Simulation summary

orthorhombic Na5InO4 (space group Pmmn, No. 59) / r²SCAN / heat of formation -1.56 eV/atom
Ca3TeO6 (space group R3), carriers: electrons / PBEsol, with HSE06's band energies / HSE06 electron DOS effective mass 0.57 m₀